Simulation summary

HSE06 + spin-orbit coupling gives ordered GeTe$_{0.5}$Se$_{0.5}$ (Pmc2$_1$) a σ$_{aa}$/τ at zero doping and T = 300 K of 0.0033 ×10¹⁸ per Ω m s, a σ$_{aa}$/τ at zero doping and T = 600 K of 0.40 ×10¹⁸ per Ω m s, a σ$_{aa}$/τ at zero doping and T = 900 K of 2.5 ×10¹⁸ per Ω m s, a ratio of b-axis electrical conductivity to relaxation time at 300 K without doping of 0.0015 ×10¹⁸ per Ω m s, a ratio of b-axis electrical conductivity to relaxation time at 600 K without doping of 0.22 ×10¹⁸ per Ω m s and a ratio of b-axis electrical conductivity to relaxation time at 900 K without doping of 1.6 ×10¹⁸ per Ω m s.
r²SCAN gives YCo$_2$B$_2$C (I4/mmm) a V$_{zz}$ at the Y nucleus of 6.77 ×10²¹ V/m², an electric field gradient asymmetry η at the yttrium nucleus of 0.00, a V$_{zz}$ at the Co nucleus of 4.49 ×10²¹ V/m², an electric field gradient asymmetry η at the cobalt nucleus of 0.00, a modulus of the cobalt nuclear quadrupole coupling e²Qq/h of 45.6 MHz and a highest Co NQR frequency of 9.77 MHz.
r²SCAN predicts that Zn$_4$MnSe$_5$ (R3m) (T = 300 K) has a phonon frequency at which cumulative κ$_{lat}$ reaches 50% of the total of 42 1/cm and a phonon frequency at which cumulative κ$_{lat}$ reaches 90% of the total of 96 1/cm.
r²SCAN+rVV10 shifted to the HSE06 gap gives C$_{16}$H$_{16}$CuN$_2$O$_{10}$ (P$\bar{1}$) a long-wavelength refractive index of 1.83, an ε$_{inf}$ of 3.36, a refractive index at 589 nm of 1.92, a birefringence in the long-wavelength limit of 0.651, a birefringence at a wavelength of 589 nm of 0.790 and a ν$_d$ of 12.